Simulation summary

Within r2SCAN, HfPt5Zn2 (I4/mmm) is found to have a conventional cell volume of 242.6 Å³ and a number of atoms in the cell of 16.
Within r2SCAN, Cu2CdTiS4 (I-42m) is found to have a conventional cell volume of 321.2 Å³ and a number of formula units Z of 2.
Within r2SCAN+U, BaNd2NiO5 (Immm) is found to have a conventional cell volume (18 atoms) of 267.7 Å³.
W2MoSi6 (C222) was studied in LDA, where its conventional cell volume (Z = 2) equals 235.6 Å³.
Within vdW-DF-cx, Rb3Ga2As2 (R-3m) is found to have a conventional cell volume (hexagonal axes, Z = 3) of 794.9 Å³.
AlSbSe3 (C2/m) was studied in HSE06+D3(BJ), where its conventional cell volume equals 523.5 Å³ and its number of atoms in the cell equals 20.
Within r2SCAN+rVV10, Tl3PrDy2Te6 (C2/m) is found to have a conventional cell volume of 833.3 Å³ and a number of atoms in the cell of 24.
Within r2SCAN, BaSr3Mg2 (P4mm) is found to have a conventional cell volume (6 atoms) of 270.8 Å³ and a volume per atom of 45.13 Å³.
WCrO6 (P4/nmm) was studied in PET-OMAD-S (machine-learned potential), where its conventional cell volume (Z = 2) equals 224.5 Å³.
TiWZrC2 (R3m) was studied in PBEsol, where its conventional cell volume (hexagonal axes, 15 atoms) equals 188.3 Å³.
TiVSiGe (Cm) was studied in PBEsol, where its conventional cell volume equals 228.2 Å³ and its number of atoms in the cell equals 16.
SnOF2 (Pca21) was studied in r2SCAN+rVV10, where its conventional cell volume equals 200.0 Å³ and its number of atoms in the cell equals 16.
CsHgTlCl6 (P312) was studied in r2SCAN, where its conventional cell volume (Z = 1) equals 318.4 Å³.
Within LDA, GaSe (F-43m) is found to have a conventional cell volume of 216.6 Å³ and a number of atoms in the cell of 8.
Ga4Al3PAs6 (R3m) was studied in r2SCAN, where its conventional cell volume (hexagonal axes) equals 942.5 Å³ and its number of atoms in the cell equals 42.
Within PBEsol, Ba3RuFe2O9 (P-3m1) is found to have a conventional cell volume of 182.4 Å³ and a number of formula units Z of 1.
PtIrNi2Al4 (Pmm2) was studied in MACE-MPA-0 (machine-learned potential), where its conventional cell volume equals 105.3 Å³ and its number of atoms in the cell equals 8.
Ni6Cu5Ge (Immm) was studied in r2SCAN, where its conventional cell volume (Z = 2) equals 265.0 Å³ and its volume per atom equals 11.04 Å³.
Within r2SCAN, RhInGa3 (P1) is found to have a conventional cell volume of 193.8 Å³, a number of formula units Z of 2 and a volume per atom of 19.38 Å³.
Within r2SCAN, Ba2ZrTiS6 (Fm-3m) is found to have a conventional cell volume of 954.9 Å³, a number of formula units Z of 4 and a volume per atom of 23.87 Å³.
NaUPd6 (P4/mmm) was studied in r2SCAN, where its conventional cell volume (Z = 1) equals 133.7 Å³ and its volume per atom equals 16.71 Å³.
Mg13Mn17O48 (P-1) was studied in r2SCAN+U, where its conventional cell volume (78 atoms) equals 829.1 Å³.
RbBrClF (P4mm) was studied in r2SCAN, where its conventional cell volume (4 atoms) equals 114.0 Å³.
Within r2SCAN, Ba2Fe2OS2F2 (I4/mmm) is found to have a conventional cell volume (Z = 2) of 324.0 Å³.